DFT results

## MgAl(BO3)(CO3) (R3)
r2SCAN+rVV10 results
unit-cell volume (hexagonal axes): 258.6 Å³
number of formula units Z: 3
volume per atom: 8.620 Å³

## Ca5Bi2OSe (P4/mmm)
DFT (PBEsol) results
conventional cell volume: 235.9 Å³
number of atoms in the cell: 9
volume per atom: 26.21 Å³

## monoclinic AlNbO4 (No. 12)
PET-OMat-S+D3(BJ) (machine-learned potential) results
unit cell volume: 288.8 Å³
number of formula units Z: 4
volume per atom: 12.03 Å³

## Sc2TiN3 (Cmcm)
r2SCAN+D3(BJ) results
volume of the unit cell: 252.3 Å³
number of atoms in the cell: 24